Simulation summary

## In2SbP (I-42d, tetragonal), electron transport
HSE06+SOC results
Seebeck coefficient at 300 K and a carrier concentration of 1e+18 cm⁻³: -136 μV K⁻¹
Seebeck coefficient at 300 K and a carrier concentration of 1e+19 cm⁻³: -42 μV K⁻¹

## cobalt triphosphide skutterudite, electron transport
r2SCAN+SOC results
remark: The undoped crystal's own electrons and holes change the coefficient by 10 μV/K or more up to 10²⁰ per cm³ at 300 K, up to 10²¹ at 600 K and up to 10²¹ at 900 K, and the second set's often at heavier doping and lower temperature too. Those values, of which some even have their sign reversed, hang on the overlap, and on giving electrons and holes the same relaxation time. r2SCAN can close a real gap. HSE06 gives these bands a gap of 0.17 eV
Seebeck coefficient at 300 K and a carrier concentration of 1e+18 cm⁻³: -6 μV K⁻¹
Seebeck coefficient at 300 K and a carrier concentration of 1e+19 cm⁻³: -30 μV K⁻¹
Seebeck coefficient at 300 K and a carrier concentration of 1e+20 cm⁻³: -151 μV K⁻¹
Seebeck coefficient at 300 K and a carrier concentration of 1e+21 cm⁻³: -101 μV K⁻¹